{"compound": "monoclinic Tl3Pb2CeTe6", "space_group": "C2/m, #12", "method": "r2SCAN+rVV10", "theoretical band gap with spin-orbit coupling [eV]": 0.00}
{"compound": "WN", "space_group": "Cm", "method": "HSE", "theoretical band gap with spin-orbit coupling [eV]": 0.00}
{"compound": "fcc Sn", "method": "r²SCAN", "theoretical band gap with spin-orbit coupling [eV]": 0.00, "experiment": "Sn (α (gray tin)): band gap = 0.0 eV"}
{"compound": "monoclinic BiIn8Ga16Al7O48", "space_group": "C2, #5", "method": "HSEsol", "theoretical band gap with spin-orbit coupling [eV]": 2.62, "density [g/cm³]": 6.02, "energy above competing phases [meV/atom]": 62}
{"compound": "Ca3Au9Ga2", "space_group": "Pnnm", "method": "r²SCAN", "theoretical band gap with spin-orbit coupling [eV]": 0.00}
{"compound": "orthorhombic CeAcVN4", "space_group": "Cmcm, #63", "method": "HSE", "theoretical band gap with spin-orbit coupling [eV]": 0.00}
{"compound": "rhombohedral Y2AuAl6Si4", "space_group": "R-3m, #166", "method": "r²SCAN", "theoretical band gap with spin-orbit coupling [eV]": 0.00}
{"compound": "tetragonal La2Au3Zn4Sn", "space_group": "P-4m2, #115", "method": "r²SCAN", "theoretical band gap with spin-orbit coupling [eV]": 0.00}
{"compound": "La4ScSb5", "space_group": "I4/mmm", "method": "HSE", "theoretical band gap with spin-orbit coupling [eV]": 0.00}
{"compound": "HfTi2Pd2", "space_group": "I4/mmm", "method": "r²SCAN", "theoretical band gap with spin-orbit coupling [eV]": 0.00}
{"compound": "C0.931Si0.069", "space_group": "Fd-3m, #227", "system": "random solid solution", "method": "HSE", "theoretical band gap with spin-orbit coupling [eV]": 4.08}
{"compound": "tetragonal Tl2Ba2Ca3Cu4O12", "space_group": "I4/mmm, #139", "method": "r²SCAN", "theoretical band gap with spin-orbit coupling [eV]": 0.00}
{"compound": "Sc0.108Y0.892N", "space_group": "Fm-3m", "system": "random alloy", "method": "HSE", "theoretical band gap with spin-orbit coupling [eV]": 1.07, "theoretical least direct gap [eV]": 1.59, "theoretical gap bowing [eV]": -0.12}
{"compound": "rhombohedral K3CePu3Se8", "space_group": "R-3m, #166", "method": "r2SCAN+rVV10", "theoretical band gap with spin-orbit coupling [eV]": 0.00}
{"compound": "tetragonal Sn2SbO6", "space_group": "P42/mnm, #136", "method": "HSE", "theoretical band gap with spin-orbit coupling [eV]": 0.00}
{"compound": "Sb2AsP", "space_group": "R3m", "method": "HSE", "theoretical band gap with spin-orbit coupling [eV]": 0.00}
{"compound": "SrW0.75Cr0.25O4", "space_group": "I41/a, #88", "system": "random solid solution", "method": "HSE", "theoretical band gap with spin-orbit coupling [eV]": 4.23}
{"compound": "monoclinic PaU2PuAs4", "space_group": "P2/m, #10", "method": "r²SCAN", "theoretical band gap with spin-orbit coupling [eV]": 0.00}
{"compound": "HfTaCu2Ge4", "space_group": "P4mm", "method": "r²SCAN", "theoretical band gap with spin-orbit coupling [eV]": 0.00}
{"compound": "tetragonal Au2Ga2Bi", "space_group": "I4/mmm, #139", "method": "r²SCAN", "theoretical band gap with spin-orbit coupling [eV]": 0.00}
{"compound": "tetragonal Hf4Ni4Si7", "space_group": "I4/mmm, #139", "method": "r²SCAN", "theoretical band gap with spin-orbit coupling [eV]": 0.00}
{"compound": "cubic Bi4Pd6O19", "space_group": "I23, #197", "method": "HSE", "theoretical band gap with spin-orbit coupling [eV]": 0.00}
{"compound": "Hf2CS MAX phase", "method": "r²SCAN", "theoretical band gap with spin-orbit coupling [eV]": 0.00}
{"compound": "Cu2CdSnTeS3", "space_group": "I-42m, #121", "system": "random solid solution", "method": "HSE", "theoretical band gap with spin-orbit coupling [eV]": 0.86, "theoretical gap bowing [eV]": 0.54, "bowing with spin-orbit coupling [eV]": 0.34}